Q: What does r2SCAN give for tetragonal MgAg₂Ga₂ in I4/mmm?
A: The unscreened plasma energy of free electrons is 7.67 eV, the least unscreened plasma energy over polarisations is 5.80 eV, the lowest plasmon is 11.19 eV, the plasmonic quality −ε1/ε2 at 633 nm is 0.99, the sunlight absorbed by an opaque piece is 21 % and the daylight through a 10 nm film is 20 %.

Task: estimate the r2SCAN result for Ge2ON2 in Cc.
Answer: distance to the next valence band 0.29 eV

Task: estimate the r2SCAN result for Sc4Co3Pt in Pmmm.
Answer: bulk modulus 113 GPa

Task: estimate the LDA result for V_H⁰ in orthorhombic KH₂N in P2₁2₁2 (supercell size: 32 atoms).
Answer: net spin moment of the cell 1 μB and largest spin moment on one atom 0.535 μB

Q: What does r2SCAN give for tetragonal Y₄RuRh in I4₁/amd?
A: The resistivity times mean free path along worst axis is 18.7 ×10⁻¹⁶ Ω m².

Task: estimate the r2SCAN result for LaBN2 in P-1 (at 300 K).
Answer: lattice thermal conductivity 4.0 W/(m K), isotopically pure lattice thermal conductivity 4.0 W/(m K), lattice thermal conductivity in 100 nm grains 2.7 W/(m K), lattice thermal diffusivity 1.9 mm²/s, isochoric heat capacity 2.06 MJ/(m³ K) and heat capacity weighted anharmonic linewidth percent of frequency 1.3

Task: estimate the r2SCAN result for tetragonal Hf₅Mn₄Pt in P4/mmm.
Answer: states at the Fermi level per eV per atom of its element (Hf 5d) 0.60, states at the Fermi level per eV per atom of its element (Mn 3d) 0.81 and states at the Fermi level per eV per atom of its element (Pt 5d) 0.17

Task: estimate the r2SCAN result for NiSn(BO3)2 in R-3 (remark: the magnetic order is undecided).
Answer: largest atomic moment 1.70 μB, magnetisation 0.25 T and lead of parallel spins over the best other order 0.0 meV per magnetic atom

Task: estimate the r2SCAN result for the (110) surface of Ag5In12Sn in I422.
Answer: surface energy 0.48 J/m2

Q: What does r2SCAN+rVV10 give for Y–Hf–Zr–O–N glass (15.1 at.% Y, 12 at.% Hf, 11.6 at.% Zr, 43.4 at.% O and 17.7 at.% N) (remark: a learned potential made the glass; this method failed its lab check; its conductivities tend to be low)?
A: The Allen-Feldman thermal conductivity at 300 K is 0.869 W/(m K) and the thermal diffusivity at 300 K is 0.368 mm²/s.

Q: What does r2SCAN+U+rVV10 give for rhombohedral Cs₃Rb₃VI₈ in R3̄m?
A: The mean Bader basin volume (Cs) is 40.8 Å³, the mean Bader basin volume (Rb) is 30.2 Å³, the mean Bader basin volume (V) is 14.4 Å³ and the mean Bader basin volume (I) is 56.8 Å³.

Q: What does r2SCAN give for tetragonal BaRh₂GeP in I4mm?
A: The absorption of a small sphere in water (400 to 700 nm) is 18 μm²/μm³ and the absorption of a small sphere in water (700 to 1350 nm) is 7.3 μm²/μm³.